Simulation summary

Compound & Space group & Method & Result \\
\hline
FeCo4Pt5 & Pmmm & PBEsol & volume of the unit cell (Z = 1) 130.5 Å³ \\
tetragonal barium ruthenium germanide BaRu4Ge4 & I4/m & r2SCAN & unit-cell volume (18 atoms) 331.0 Å³ \\
trigonal sodium ruthenium fluoride Na2RuF6 & P-31m & r2SCAN & cell volume V (Z = 1) 117.9 Å³; volume per atom 13.10 Å³ \\
orthorhombic Nb2WCN2 & Amm2 & r2SCAN & cell volume (Z = 2) 129.4 Å³ \\
hexagonal Y4C2TeSe & P-6m2 & r2SCAN & volume of the unit cell 171.0 Å³; number of formula units Z 1 \\
cubic Sc4IrIn3 intermetallic & Im-3m & r2SCAN & volume of the conventional unit cell 327.8 Å³; number of formula units Z 2; volume per atom 20.49 Å³ \\
tetragonal rubidium lead trichloride (RbPbCl3) & I4/mcm & WC & volume of the unit cell 674.8 Å³; number of formula units Z 4 \\
rhombohedral CdZn4S2Se3 & R3m & r2SCAN & cell volume V (hexagonal axes) 677.5 Å³; number of formula units Z 3 \\
ScNiAl2 & Cmcm & r2SCAN & unit cell volume (16 atoms) 252.3 Å³ \\
triclinic C10H24AlN3 & P-1 & r²SCAN+rVV10 & cell volume V 588.2 Å³; number of formula units Z 2; volume per atom 7.740 Å³ \\
AuBe & P213 & r2SCAN & unit cell volume (8 atoms) 103.0 Å³ \\
Al2Ga2P3As & Fmm2 & HISS & cell volume 663.6 Å³; number of atoms in the cell 32 \\
rhombohedral sodium yttrium uranium sulfide Na3Y3US8 & R-3m & r2SCAN & unit cell volume (hexagonal axes, 45 atoms) 1100 Å³ \\
D022 niobium trialuminide & I4/mmm & PBE & unit-cell volume 128.1 Å³; number of formula units Z 2; volume per atom 16.01 Å³ \\
monoclinic sodium trihydrogen selenite (NaH3Se2O6) & P2_1/c & SCAN & unit cell volume (Z = 2) 281.0 Å³ \\
hexagonal CoPtCu6 intermetallic & P-6m2 & MACE-MPA-0 (machine-learned potential) & unit cell volume 99.72 Å³; number of formula units Z 1; volume per atom 12.46 Å³ \\
hexagonal CaLaScCu6 intermetallic & P6/mmm & PBEsol & conventional cell volume 319.1 Å³; number of formula units Z 2 \\
BaGeTeO6 & P312 & r2SCAN & unit cell volume 132.1 Å³; number of atoms in the cell 9 \\
monoclinic cesium potassium cobalt selenide CsK2Co3Se6 & C2/m & PBEsol+U & conventional cell volume 516.8 Å³; number of atoms in the cell 24 \\
RhPdNi2Ge2 & P4mm & PBEsol & volume of the unit cell 77.94 Å³; number of atoms in the cell 6; volume per atom 12.99 Å³ \\
tetragonal TiPt5Zn2 intermetallic & P4/mmm & r2SCAN & unit-cell volume (Z = 1) 116.9 Å³ \\
orthorhombic titanium vanadium oxide TiVO4 & Imm2 & r2SCAN & unit cell volume 134.1 Å³; number of atoms in the cell 12; volume per atom 11.18 Å³ \\
YCoNiB2 & I-4m2 & AM05 & unit cell volume (10 atoms) 111.9 Å³ \\
orthorhombic gallium aluminum arsenide Ga3AlAs4 & Amm2 & mBEEF & unit cell volume 367.8 Å³; number of formula units Z 2 \\